Task: estimate the DFT (PBEsol) result for Ru9Al7 (space group Pm-3m).
Answer: shear elastic modulus 114 GPa and tensile modulus 293 GPa